Simulation summary

hexagonal VTaN2 (space group P-6m2, #187) by r²SCAN+rVV10 -> density of states within about 0.2 eV of the Fermi energy 0.060 states/eV per atom
trigonal TaMoCN (space group P3m1, #156) by revPBE -> density of states within about 0.2 eV of the Fermi energy 0.413 states/eV per atom, average Fermi velocity 3.128 10⁵ m/s
tetragonal Cd2SrGe2 (space group I4/mmm, #139) by DFT (r2SCAN) -> density of states within about 0.2 eV of the Fermi energy 0.379 states/eV per atom
tetragonal InCuPb2 (space group P4/mmm, #123), on the lattice of Pt2CuIn by DFT (PBE) -> density of states within about 0.2 eV of the Fermi energy 0.300 states/eV per atom, average Fermi velocity 12.31 10⁵ m/s
Pd2BC2 (space group I4/mmm) by DFT (PBEsol) -> density of states within about 0.2 eV of the Fermi energy 0.381 states/eV per atom, polarization-averaged intraband plasma energy 4.847 eV, free-carrier plasma energy in the ab plane 5.345 eV, bare c-axis plasma frequency ωp,c 3.655 eV, orientationally averaged ρλ figure of merit 11.47 10⁻¹⁶ Ω m², basal-plane resistivity scaling figure of merit (ρ0λ) 9.996 10⁻¹⁶ Ω m²
hcp Ag (space group P63/mmc), +1% biaxial strain in the (0001) plane by DFT (r2SCAN) -> density of states within about 0.2 eV of the Fermi energy 0.277 states/eV per atom, average Fermi velocity 13.75 10⁵ m/s, polarization-averaged intraband plasma energy 9.152 eV, free-carrier plasma energy in the ab plane 9.109 eV, bare c-axis plasma frequency ωp,c 9.238 eV, orientationally averaged ρλ figure of merit 8.521 10⁻¹⁶ Ω m²; vs experiment: unstrained Ag (Fm-3m): plasma energy = 9 eV (approximate, Drude plasma energy), plasma energy = 9.2 eV (optical constants), plasma energy = 9.1 eV (Drude model parameter)
NaTiS2 (space group R-3m) by revTPSS -> density of states within about 0.2 eV of the Fermi energy 0.615 states/eV per atom, average Fermi velocity 3.132 10⁵ m/s
cubic SnCuNi2 (space group F-43m, #216), at 4.5 GPa by DFT (LDA) -> density of states within about 0.2 eV of the Fermi energy 0.514 states/eV per atom, average Fermi velocity 6.527 10⁵ m/s
orthorhombic TiHfSi4 (space group F222, #22) by DFT (PBE) -> density of states within about 0.2 eV of the Fermi energy 0.345 states/eV per atom
B2 InPd by DFT (PBEsol) -> density of states within about 0.2 eV of the Fermi energy 0.344 states/eV per atom, average Fermi velocity 10.61 10⁵ m/s, VRH shear modulus G 33.44 GPa, Young's modulus (Voigt–Reuss–Hill average) 92.72 GPa, elastic stiffness constant C11 156.1 GPa, elastic stiffness constant C12 125.7 GPa
rocksalt ScN by DFT (LDA) -> density of states within about 0.2 eV of the Fermi energy 0.027 states/eV per atom
trigonal MoZrN2 (space group P-3m1, #164) by DFT (r2SCAN) -> density of states within about 0.2 eV of the Fermi energy 0.275 states/eV per atom, average Fermi velocity 3.844 10⁵ m/s
cubic Li (space group Fm-3m, #225) by SCAN -> density of states within about 0.2 eV of the Fermi energy 0.465 states/eV per atom, average Fermi velocity 8.497 10⁵ m/s
tetragonal Ga3Ti (space group P4/mmm, #123) by DFT (PBE) -> density of states within about 0.2 eV of the Fermi energy 0.673 states/eV per atom, average Fermi velocity 4.454 10⁵ m/s
trigonal Nb4Si2CN (space group P-3m1, #164) by RPBE -> density of states within about 0.2 eV of the Fermi energy 0.418 states/eV per atom
D022 TiAl3 (space group I4/mmm), at 6 GPa by rVV10 -> density of states within about 0.2 eV of the Fermi energy 0.419 states/eV per atom, average Fermi velocity 4.713 10⁵ m/s